First-principles data

At the r²SCAN level, the (101) surface of NiGaSn (P4/nmm, #129) (nonmagnetic calculation) shows a surface energy σ of 0.80 J m⁻².

According to r²SCAN, LiNd$_{2}$RhO$_{6}$ (P2$_{1}$/c, #14) has a μ_Rh (excl. 4f moments) of 0.91 μB.

At the r2SCAN with spin–orbit coupling level, p-type conduction in SiP$_{2}$O$_{7}$ (P6$_{3}$/m, #176) shows a thermopower S with 1e+18 carriers/cm³ at 900 K of 835 μV K⁻¹, a thermopower S with 1e+19 carriers/cm³ at 900 K of 636 μV K⁻¹, a thermopower S with 1e+20 carriers/cm³ at 900 K of 438 μV K⁻¹ and a thermopower S with 1e+21 carriers/cm³ at 900 K of 240 μV K⁻¹.

According to r²SCAN, MgNbOsAl (F$\bar{4}$3m, #216) has a mean Mg on-site force constant of 143 N/m, a mean Nb on-site force constant of 266 N/m, a mean Os on-site force constant of 212 N/m and a mean Al on-site force constant of 143 N/m.

According to r²SCAN, Sr$_{3}$Ag$_{2}$Ga$_{4}$ (C2/m, #12) has an optical reflectivity R at 450 nm of 48 %, an optical reflectivity R at 550 nm of 62 %, an optical reflectivity R at 633 nm of 67 % and an optical reflectivity R at 650 nm of 67 %.

At the r²SCAN level, La$_{2}$Rh$_{3}$Ga$_{5}$ (Ibam, #72) shows an ω$_{p}$ of 2.47 eV, an RMS Fermi velocity of 3.07 ×10⁵ m/s, a product of electrical resistivity ρ and carrier mean free path λ of 27.2 ×10⁻¹⁶ Ω m², a plasma frequency along the direction where it is lowest of 2.07 eV, a largest principal value of ω$_{p}$ of 2.79 eV and a resistivity × MFP along the best axis of 21.6 ×10⁻¹⁶ Ω m².

At the r2SCAN+rVV10 level, C13H14BrNO (P-1) shows an effective mass of electrons at an angle of 10° to [11$\bar{1}$] of 2.9 m₀, an effective mass of electrons at an angle of 32° to [1$\bar{1}$1] of 10 m₀ and an effective mass of electrons at an angle of 28° to [011] of 22 m₀.

According to r2SCAN+rVV10 with HSE06 band edges, TiNBr on MoS2 (remark: this method failed a lab check: barrier for holes) has a valence band discontinuity ΔE$_{v}$ (positive if higher in MoS$_{2}$) of 0.729 eV.

At the WC level, antiperovskite Ba$_{3}$SnO ((110) plane strained biaxially by +3.6%, remaining dimensions unchanged) shows a calculated band-gap energy of 0.00 eV.

According to r²SCAN, PtRhO4 (I41md) has a minimum Rh–O interatomic distance of 1.96 angstrom and a minimum Pt–O interatomic distance of 1.97 angstrom.

According to r2SCAN with HSE06 band edges, a vacant Ge site in AgGeSiP$_{3}$ (Cm, #8) (optimal growth conditions for forming the defect) (remark: further charges may be stable) has a formation energy (E$_{F}$ = E$_{g}$/2) of 1.04 eV.

At the r2SCAN+rVV10 level, Fr$_{2}$NiSe$_{2}$ (Immm, #71) shows a minimum Ni–Se interatomic distance of 2.39 angstrom and a minimum Fr–Se interatomic distance of 3.68 angstrom.